Computed values

Formula	Symmetry	System	Functional	Remark	Result
NbSe2Cl2	No. 2	F substitutional on Cl (FCl), site 2i at 0.16 0.99 0.78	DD-RSH-CAM	further charges may be stable	(+/0) thermodynamic transition level above the valence band edge 0.40 eV; (+/0) thermodynamic transition level below the conduction band edge 1.98 eV
La2SnSb	No. 63	-	r2SCAN+rVV10	-	density of states at the Fermi level with spin-orbit coupling 0.50 per eV per atom
Pd4NiCuSn2	No. 47	-	HSE06	-	mean atomic volume 15.1 Å3/atom
Mg4Si3GeN8	No. 1	+1.2% uniaxial strain along [010]	HSE06	-	calculated energy gap 5.09 eV
Mn2VO5	C2/c	at 300 K	r2SCAN+U	-	cubic-to-harmonic force ratio in percent at classical thermal displacements 16; four-phonon share of heat-carrying phonon scattering in per cent 12; percentage contribution of tunneling to thermal conductivity 18
Ba2ZnV2O8	P21/c	-	r²SCAN	-	energy above the convex hull 0.0 meV/atom; E_coh per atom 5.73 eV per atom; D_calc 4.79 g cm⁻³
Hf2VRu5B2	P4/mbm	-	r²SCAN	-	number of electrons in occupied 5d states per Hf atom 2.9; occupied Hf 5d band center relative to the Fermi level -2.76 eV; number of electrons in occupied 3d states per V atom 3.7; occupied V 3d band center relative to the Fermi level -2.32 eV; number of electrons in occupied 4d states per Ru atom 7.3; occupied Ru 4d band center relative to the Fermi level -2.76 eV
LaPdGeP	No. 129	-	r²SCAN	-	number of electrons in occupied 5d states per La atom 1.9; number of electrons in occupied 4f states per La atom 0.2; occupied La 4f band center relative to the Fermi level -1.67 eV; number of electrons in occupied 4d states per Pd atom 9.3; occupied Pd 4d band center relative to the Fermi level -3.49 eV; number of electrons in occupied 4s states per Ge atom 1.4
InAl3P2As2	R3m	-	GGA-PBEsol	-	mean atomic volume 22.8 Å3/atom
La4Al3O10	No. 139	-	HISS	-	N(E) within ~0.4 eV of E_F 0.096 states/eV per atom
Na5RhO4	C2/m	-	r²SCAN	-	NN Rh–O separation 1.98 Å; NN Na–O separation 2.23 Å
wurtzite GaN	-	C-In pair (CN–InGa)	HSE06	-	E_bind (E_F at midgap, positive if bound) -0.05 eV; E_bind (E_F at the CBM, positive if bound) -0.05 eV; E_bind (neutral pair from neutral constituents, positive if bound) 0.18 eV